First-principles data

| compound | symmetry | theory | remark | result | observed |
|---|---|---|---|---|---|
| Zr2FeGa8 | P4/mmm | r2SCAN + SOC | - | magnetocrystalline anisotropy constant -0.23 MJ/m³; E_MAE -0.26 meV per magnetic atom | - |
| Fe4CoAl | P4/mmm | r2SCAN + SOC | - | magnetocrystalline anisotropy constant -1.30 MJ/m³; E_MAE -0.12 meV per magnetic atom; spin contribution to the magnetization 1.97 T | - |
| KVAsI6 | P312 | r2SCAN + SOC | - | magnetocrystalline anisotropy constant 0.067 MJ/m³; E_MAE 0.15 meV per magnetic atom | - |
| Fe2Al | Cmcm | r2SCAN + SOC | - | magnetocrystalline anisotropy constant 0.39 MJ/m³; E_MAE 0.045 meV per magnetic atom; anisotropy field 0.62 T; κ (magnetic hardness) 0.45; theoretical limit of the magnetic energy product (BH)_max 468 kJ/m³; spin contribution to the magnetization 1.57 T | - |
| MnIrCuGa | F-43m | r2SCAN + SOC | - | magnetocrystalline anisotropy constant 8.28 MJ/m³; E_MAE 2.8 meV per magnetic atom | - |
| Ni3VSeS3 | R3m | r2SCAN + SOC | - | magnetocrystalline anisotropy constant 0.49 MJ/m³; E_MAE 0.15 meV per magnetic atom; anisotropy field 5.3 T; κ (magnetic hardness) 3.37; theoretical limit of the magnetic energy product (BH)_max 11 kJ/m³; spin contribution to the magnetization 0.23 T | - |
| MgMnB4 | Pbam | r2SCAN + SOC | - | magnetocrystalline anisotropy constant 0.034 MJ/m³; E_MAE 0.011 meV per magnetic atom | - |
| CoRh2Pd | R3m | r2SCAN + SOC | - | magnetocrystalline anisotropy constant 0.45 MJ/m³ | - |
| Hf5Fe4Pt | P4/mmm | r2SCAN + SOC | - | magnetocrystalline anisotropy constant 1.75 MJ/m³; E_MAE 0.44 meV per magnetic atom | - |
| Co4Rh3 | I4/mmm | r2SCAN + SOC | - | magnetocrystalline anisotropy constant 3.30 MJ/m³; E_MAE 0.44 meV per magnetic atom; anisotropy field 5.9 T; κ (magnetic hardness) 1.46; theoretical limit of the magnetic energy product (BH)_max 388 kJ/m³; spin contribution to the magnetization 1.40 T | - |
| LiSr3RuO6 | R-3c | r2SCAN + SOC | - | magnetocrystalline anisotropy constant -0.30 MJ/m³; E_MAE -0.28 meV per magnetic atom | - |
| Ti2FeB2 | Cmmm | r2SCAN + SOC | - | magnetocrystalline anisotropy constant 0.069 MJ/m³; E_MAE 0.022 meV per magnetic atom | - |
| HfMnPt6 | P4/mmm | r2SCAN + SOC | - | magnetocrystalline anisotropy constant -1.52 MJ/m³; E_MAE -1.2 meV per magnetic atom; spin contribution to the magnetization 0.45 T | - |
| NbVAl | Imma | r2SCAN + SOC | - | magnetocrystalline anisotropy constant 0.055 MJ/m³; E_MAE 0.016 meV per magnetic atom | - |
| Na3CoCr3S8 | R-3m | r2SCAN + SOC | - | magnetocrystalline anisotropy constant -0.11 MJ/m³; E_MAE -0.063 meV per magnetic atom; spin contribution to the magnetization 0.34 T | - |
| Ra2CrF6 | Cmce | r2SCAN + SOC | - | magnetocrystalline anisotropy constant 0.22 MJ/m³; E_MAE 0.21 meV per magnetic atom; anisotropy field 1.8 T; κ (magnetic hardness) 1.70; theoretical limit of the magnetic energy product (BH)_max 19 kJ/m³; spin contribution to the magnetization 0.31 T | - |
| ZrTi3Fe2 | P4/mmm | r2SCAN + SOC | - | magnetocrystalline anisotropy constant -0.29 MJ/m³; E_MAE -0.083 meV per magnetic atom | - |
| CoPt5Zn4 | P4/mmm | r2SCAN + SOC | - | magnetocrystalline anisotropy constant -0.75 MJ/m³; E_MAE -0.66 meV per magnetic atom; spin contribution to the magnetization 0.21 T | - |
| Zr3Mn2Fe | P4/mmm | r2SCAN + SOC | - | magnetocrystalline anisotropy constant 0.75 MJ/m³; E_MAE 0.17 meV per magnetic atom; anisotropy field 2.9 T; κ (magnetic hardness) 1.49; theoretical limit of the magnetic energy product (BH)_max 86 kJ/m³; spin contribution to the magnetization 0.66 T | - |
| Mg2Co3Cu | R-3m | r2SCAN + SOC | - | magnetocrystalline anisotropy constant 1.53 MJ/m³; E_MAE 0.26 meV per magnetic atom; anisotropy field 5.8 T; κ (magnetic hardness) 2.11; theoretical limit of the magnetic energy product (BH)_max 86 kJ/m³; spin contribution to the magnetization 0.66 T | - |
| Ta3FeRu2 | Cmmm | r2SCAN + SOC | - | magnetocrystalline anisotropy constant 0.86 MJ/m³; E_MAE 0.50 meV per magnetic atom; anisotropy field 8.0 T; κ (magnetic hardness) 3.85; theoretical limit of the magnetic energy product (BH)_max 15 kJ/m³; spin contribution to the magnetization 0.27 T | - |
| Mg2Co2P | P4/mbm | r2SCAN + SOC | - | magnetocrystalline anisotropy constant -0.46 MJ/m³; E_MAE -0.099 meV per magnetic atom | - |
| Mo2MnB2 | Immm | r2SCAN + SOC | - | magnetocrystalline anisotropy constant 0.13 MJ/m³; E_MAE 0.044 meV per magnetic atom; κ (magnetic hardness) 0.83; theoretical limit of the magnetic energy product (BH)_max 48 kJ/m³; spin contribution to the magnetization 0.49 T | - |
| RaLa2Cr2TiO9 | Cmmm | r2SCAN + SOC | - | magnetocrystalline anisotropy constant 0.027 MJ/m³; E_MAE 0.015 meV per magnetic atom | - |
| BaCrTeO6 | C2 | r2SCAN + SOC | - | magnetocrystalline anisotropy constant 0.029 MJ/m³; E_MAE 0.024 meV per magnetic atom | - |
| Na2FeRhO4 | P2/m | r2SCAN + SOC | - | magnetocrystalline anisotropy constant 0.33 MJ/m³; E_MAE 0.18 meV per magnetic atom | - |
| magnesium ferrite (MgFe2O4) | C2/m | r2SCAN + SOC | - | magnetocrystalline anisotropy constant 0.17 MJ/m³; E_MAE 0.038 meV per magnetic atom | MgFe2O4 (spinel, Fd-3m): magnetic anisotropy constant = -0.0025 MJ/m³ (293 K) |
| BeVF4 | Cmcm | r2SCAN + SOC | - | magnetocrystalline anisotropy constant 0.046 MJ/m³; E_MAE 0.020 meV per magnetic atom | - |
| ZrNi5 | P6/mmm | r2SCAN + SOC | - | magnetocrystalline anisotropy constant 0.15 MJ/m³; E_MAE 0.014 meV per magnetic atom; anisotropy field 1.5 T; κ (magnetic hardness) 1.71; theoretical limit of the magnetic energy product (BH)_max 12 kJ/m³; spin contribution to the magnetization 0.25 T | - |
| Fr3Ir2O6 | R-3 | r2SCAN + SOC | may be wrong, to judge by measurements | magnetocrystalline anisotropy constant -58.3 MJ/m³; E_MAE -42 meV per magnetic atom | - |
| Ti4CrPd3 | P4/mmm | r2SCAN + SOC | - | magnetocrystalline anisotropy constant -0.14 MJ/m³; E_MAE -0.11 meV per magnetic atom; spin contribution to the magnetization 0.29 T | - |
| VWSe2S2 | P-6m2 | r2SCAN + SOC | - | magnetocrystalline anisotropy constant -0.72 MJ/m³; E_MAE -0.51 meV per magnetic atom; spin contribution to the magnetization 0.10 T | - |